[DFT (LDA)] C14H24Si2 (C2/m) (remark: doubtful): me* = 2.46 m_0
[sX-LDA] monoclinic HKSn (P21/m, #11): me* = 0.13 m_0
[r2SCAN+rVV10] triclinic Cl2Cu3O2 (P-1, #2): me* = 2.10 m_0
[r2SCAN+rVV10] monoclinic Se6Sn2Ti (C2/m, #12): me* = 1.10 m_0
[r2SCAN+rVV10] triclinic MgH2P2O6·4H2O (P-1, #2): me* = 0.96 m_0
[r2SCAN+rVV10] monoclinic Br4CsHgTl (P21/m, #11): me* = 1.00 m_0
[SOGGA] CdZn3Se2Te2 (Pm): me* = 0.08 m_0
[DFT-PBEsol] tetragonal lithium rhenate(VII) (I41cd, #110) (remark: doubtful: two programs disagree under PBEsol): me* = 5.39 m_0
[DFT-PBEsol] RbAgCaH4 (I4mm): me* = 1.15 m_0
[r2SCAN+U] orthorhombic CsEuMnO3 (Cmcm, #63): me* = 14.00 m_0
[r2SCAN+U] orthorhombic nickel(II) selenate (Cmcm, #63): me* = 0.47 m_0
[DFT (r2SCAN)] tetragonal CdNpO8Pa2 (I-4m2, #119): me* = 8.30 m_0
[DFT (r2SCAN)] tetragonal Br5Cs2OTa (I4mm, #107), cell parameters taken from Cs2TaOCl5 (remark: doubtful): me* = 1.00 m_0
[DFT (r2SCAN)] trigonal BrCa2H3 (P-3m1, #164): me* = 0.73 m_0
[EV93] SrCa2As2 (P-3m1): me* = 0.73 m_0
[r2SCAN+U] orthorhombic BrFeO2Ra (Cmcm, #63): me* = 2.60 m_0
[DFT (LDA)] Li2NaInI4 (P2/m): me* = 0.37 m_0
[DFT (r2SCAN)] hexagonal CdCsSb (P63mc, #186) (remark: doubtful: the gap is so narrow that the bands may be inverted): me* = 0.04 m_0
[r2SCAN+rVV10] rhombohedral BaBr6Na2Pb (R3, #146): me* = 1.30 m_0
[r2SCAN+rVV10] triclinic Br6IK2Na (P-1, #2): me* = 2.20 m_0
[r2SCAN+U+rVV10] triclinic Cl6Rb3Ti (P-1, #2): me* = 9.00 m_0
[r2SCAN+rVV10] monoclinic C16H6Cl2N4 (P21/c, #14): me* = 3.90 m_0
[DFT (r2SCAN)] Zr2Pd2GaBi (I-42d): me* = 0.64 m_0
[DFT (r2SCAN)] Ba2Sb2O7 (C2/m), on the lattice of Ba2As2O7: me* = 0.49 m_0
[DFT (r2SCAN)] β-Cu2P2O7 (C2/m): me* = 7.90 m_0
[DFT (r2SCAN)] rhombohedral C2MgO6Sn (R-3, #148): me* = 1.50 m_0
[r2SCAN+U] monoclinic K2LiMnO4 (C2/m, #12): me* = 7.30 m_0
[DFT (r2SCAN)] trigonal CoLiS2 (P-3m1, #164): me* = 0.85 m_0
[r2SCAN+rVV10] YSeCl (Pmmn): me* = 1.20 m_0
[r2SCAN+rVV10] triclinic C9H11Br2NO2 (P-1, #2): me* = 2.30 m_0
[r2SCAN+rVV10] triclinic C14H13BrO3 (P-1, #2): me* = 9.50 m_0
[DFT (r2SCAN)] triclinic AgO4Se (P-1, #2): me* = 4.20 m_0